Simulation summary

r²SCAN gives GeNi<sub>2</sub>SiZr (P4/mmm) (2:2 superlattice) an electronic density of states near the Fermi level (within about 0.4 eV) of 0.595 states/eV per atom. LDA gives MnPdS2 (R-3m) (remark: doubtful: it includes the strain energy of another functional's geometry) a formation energy per atom of -0.54 eV atom⁻¹.